Calculated properties

Ni3Si in Pm-3m, +1.6% uniaxial strain along [111], other dimensions held by GFN1-xTB (tight binding) -> lowest optical phonon at the zone centre (negative if imaginary) -79.59 cm⁻¹